According to PBEsol, cubic BaO$_3$Ti has a volume of the unit cell of 63.00 Å³, a number of formula units Z of 1 and a volume per atom of 12.60 Å³.
At the PBE level, trirutile LiNbO$_6$W shows a volume of the unit cell of 209.7 Å³ and a number of formula units Z of 2.
According to LDA, AlF$_6$K$_2$ in P$\bar{3}$m1 has a volume of the unit cell (9 atoms) of 112.4 Å³ and a volume per atom of 12.49 Å³.
At the MACE-MPA-0 (machine-learned potential) level, Mg$_3$SeTe$_2$ in P$\bar{3}$m1 shows a volume of the unit cell (Z = 1) of 147.8 Å³.